{"formula": "tetragonal K3NpO2F5", "sg": "I41/a, no. 88", "xc": "r2SCAN+U", "shortest Np–O bond length [Å]": 1.79, "shortest Np–F bond length [Å]": 2.24, "shortest K–F bond length [Å]": 2.53}